DFT results

Formula & Space group & Theory & Result \\
\hline
ReW3S8 & Pmm2, no. 25 & PBE+D3(BJ) & unit cell volume (12 atoms) 207.8 Å³ \\
Fe$_{3}$GaAl$_{2}$ & P4/mmm & PET-OMat-S (machine-learned potential) & unit cell volume (6 atoms) 71.76 Å³ \\
GeSb$_{2}$STe$_{3}$ & R3m & rev-vdW-DF2 & unit cell volume (hexagonal axes) 612.6 Å³; number of atoms in the cell 21 \\
PtFe & R$\bar{3}$m & MACE-MPA-0 (machine-learned potential) & cell volume (hexagonal axes, Z = 3) 85.18 Å³; volume per atom 14.20 Å³ \\
PdCo$_{8}$ & I4/mmm & SevenNet-0 (machine-learned potential) & unit cell volume (18 atoms) 203.9 Å³ \\
LiMnPO4 & Pnma & B3LYP & volume of the unit cell 308.8 Å³; number of formula units Z 4 \\
full-Heusler Ni$_{2}$ZrGa & - & r2SCAN+rVV10 & cell volume (16 atoms) 220.6 Å³; volume per atom 13.79 Å³ \\
Al$_{6}$PAs$_{5}$ & Pm & PET-OMat-S (machine-learned potential) & unit-cell volume 276.9 Å³; number of formula units Z 1 \\